Calculated properties

| Compound | Symmetry | Case | Functional | Remark | Result |
|---|---|---|---|---|---|
| TiRh2Ge2 | I4/mmm | - | PET-OMat-S (machine-learned potential) | without LO-TO splitting | highest optical phonon frequency at Γ 325 cm^-1 |
| Sc4InAlN6 | Pm | neutral nitrogen vacancy (V_N) (next to 2 Al, 1 In and 3 Sc), 24-atom cell, from the pure elements | PET-MAD-S 1.6+D3(BJ) (machine-learned potential) | - | ΔEf 3.7 eV |
| Gd5Pd2O12 | C2/m | - | DFT (r2SCAN) | - | average Bader volume of Gd 14.6 Å^3; average Bader volume of Pd 10.5 Å^3; average Bader volume of O 13.7 Å^3 |
| Ti6WZn5 | Cmmm | - | DFT (r2SCAN) | - | Ti 3d orbital occupancy per atom 3.1; EF-referenced center of mass of the occupied Ti 3d partial DOS -1.38 eV; W 5d orbital occupancy per atom 5.4; EF-referenced center of mass of the occupied W 5d partial DOS -1.71 eV; Zn 3d orbital occupancy per atom 9.9; EF-referenced center of mass of the occupied Zn 3d partial DOS -7.14 eV |
| Ca2Cu3Ge | P63/mmc | (10-10) slab, 9.2 Å film | DFT (r2SCAN) | - | work function φ 2.6 eV |
| ScRe2O6 | P21/c | (100) slab, O termination above Sc | DFT (r2SCAN) | - | work function φ 5.5 eV |
| Y6Mg5Al | Cmmm | - | DFT (r2SCAN) | - | bare Drude plasma energy 2.91 eV; smallest principal Drude plasma energy ħω_p 2.64 eV; lowest plasmon energy 11.81 eV; LSPR quality factor −ε′/ε″ (λ = 633 nm) 0.09; total solar absorptance of an opaque surface 45 %; VLT (10 nm film) 26 % |
| Sr2CaIn2As4 | C2/m | - | hybrid DFT (HSE06) | - | theoretical Eg 0.6 eV |